DFT results

Calculations on Zn2OS (I-42d) with r²SCAN yield a bulk modulus of 108 GPa.

Calculations on Pb3Zr2HfO9 (P3m1) with PBEsol yield a bulk modulus of 133 GPa.

With r²SCAN, we obtain for Ba2Pt6GaSn (C2/m) a bulk modulus of 96 GPa.

Calculations on Mg2Pt2Ga3 (C2/m) with PET-OMat-S (machine-learned potential) yield a bulk modulus of 89 GPa.

With PET-OMat-S (machine-learned potential), we obtain for MoNi3Ag4 (R3m) a bulk modulus of 135 GPa.

With r²SCAN, we obtain for alpha-lithium metaborate a bulk modulus of 62 GPa.

With r²SCAN+U, we obtain for Ca2TiTaO6 (C2/m) a bulk modulus of 175 GPa.

With r²SCAN, we obtain for Mg2Pd3Ga (P-3m1) a bulk modulus of 124 GPa.

Calculations on BaPdPtAs2 (I4/mmm) with r²SCAN yield a bulk modulus of 94 GPa.

Calculations on Nb8Sn (I4/mmm) with PBEsol yield a bulk modulus of 172 GPa.

With r²SCAN, we obtain for Zr2Tc (Cmcm) a bulk modulus of 130 GPa.

With PBEsol, we obtain for AlGa3AsSb3 (Pmm2) a bulk modulus of 56 GPa.

Calculations on YNi4In (F-43m) with r²SCAN yield a bulk modulus of 148 GPa.

With PET-OMat-S+D3(BJ) (machine-learned potential), we obtain for CsRbBr4 (C2/m) a bulk modulus of 11 GPa.

Calculations on ZnGaAlSe4 (I-4) with r²SCAN yield a bulk modulus of 45 GPa.

With PET-MAD-S 1.6 (machine-learned potential), we obtain for HfNbV2C4 (Cmmm) a bulk modulus of 255 GPa.